Calculated properties

compound  space group  functional  remark  result
RbAgNb4P2S20  P1, triclinic  r²SCAN+rVV10  -  unit-cell volume 637.6 Å³; number of atoms in the cell 28
Os-Ir-Al compound Os3Ir7Al11  R3m, rhombohedral  r²SCAN  -  unit-cell volume (hexagonal axes) 873.2 Å³; number of formula units Z 3
Cu-Ga compound CuGa3  Cmmm, orthorhombic  GGA-PBEsol  -  unit-cell volume (8 atoms) 124.7 Å³; volume per atom 15.59 Å³
titanium vanadium oxide (Ti2VO4)  C2/m, monoclinic  r²SCAN+U  -  unit-cell volume 324.0 Å³; number of atoms in the cell 28; volume per atom 11.57 Å³
Ti-V-Re compound TiVRe2  Fm-3m, cubic  r²SCAN+rVV10  -  unit-cell volume 227.5 Å³; number of formula units Z 4
rock-salt PbSe  Fm-3m, cubic  GGA-PBE  -  unit-cell volume 240.4 Å³; number of atoms in the cell 8
rhodium thallium boride (Rh3TlB2)  R-3m, rhombohedral  r²SCAN+rVV10  -  unit-cell volume (hexagonal axes, Z = 6) 481.3 Å³
GeAs4Te7  P-3m1, trigonal  rev-vdW-DF2  -  unit-cell volume 333.2 Å³; number of formula units Z 1
MgAg  Cmcm  PET-MAD-S 1.6 (machine-learned potential)  -  unit-cell volume (8 atoms) 150.6 Å³
NiAs-type PtSn  P63/mmc  r²SCAN0  -  unit-cell volume 79.36 Å³; number of atoms in the cell 4; volume per atom 19.84 Å³
Ca2Ni3CuSiGe  P3m1, trigonal  AM05  -  unit-cell volume (8 atoms) 136.6 Å³; volume per atom 17.07 Å³
B2Te5  I4/m, tetragonal  r²SCAN+D4  -  unit-cell volume 372.9 Å³; number of formula units Z 2; volume per atom 26.63 Å³
potassium tantalum selenide (KTaSe3)  Pm-3m, cubic  revTPSS  -  unit-cell volume (Z = 1) 131.4 Å³; volume per atom 26.27 Å³
cubic SrSnO3  Pm-3m  r²SCANh  -  unit-cell volume (Z = 1) 66.30 Å³
Nb-Co-Ir-Zn compound NbCoIrZn  F-43m, cubic  r²SCAN  -  unit-cell volume 226.7 Å³; number of formula units Z 4
zirconium technetium germanide (Zr4Tc7Ge6)  Im-3m, cubic  r²SCAN  -  unit-cell volume 552.8 Å³; number of atoms in the cell 34; volume per atom 16.26 Å³
WMoO6  P21  GGA-PBEsol  doubtful: this method may have relaxed the cell to another structure than the given one  unit-cell volume 223.2 Å³; number of formula units Z 2
Sn5GeSi3C  Cm, monoclinic  LDA  -  unit-cell volume 472.0 Å³; number of atoms in the cell 20
yttrium gallium oxide (YGaO3)  R32, rhombohedral  r²SCAN  -  unit-cell volume (hexagonal axes) 361.0 Å³; number of formula units Z 6
CuPt-ordered Ga2PAs  R3m  SevenNet-0+D3(BJ) (machine-learned potential)  -  unit-cell volume (hexagonal axes) 257.0 Å³; number of formula units Z 3
strontium calcium phosphide (Sr7CaP4)  R3m, rhombohedral  r²SCAN+D3(BJ)  -  unit-cell volume (hexagonal axes) 1472 Å³; number of atoms in the cell 36
Ni2SbTe  P-6m2, hexagonal  r²SCAN+rVV10  -  unit-cell volume (Z = 1) 69.92 Å³; volume per atom 17.48 Å³
Ca-Sn-Bi compound Ca4SnBi4  P3m1, trigonal  r²SCAN  -  unit-cell volume 2470 Å³; number of formula units Z 8
Hf-Au compound HfAu9  C2/m, monoclinic  r²SCAN  -  unit-cell volume (Z = 2) 355.0 Å³